crystal, symmetry, theory, result
triclinic C₂H₈NNaO₆P₂, "P-1, no. 2", r2SCAN+rVV10, energy above the ground-state hull 82 meV atom⁻¹; E_coh per atom 4.40 eV atom⁻¹; density ρ 2.04 g/cm^3
monoclinic CsLiCaCl₄, "P2₁/m, no. 11", HSE06 hybrid DFT, theoretical minimum direct energy gap 6.51 eV; theoretical SOC-corrected band gap 6.50 eV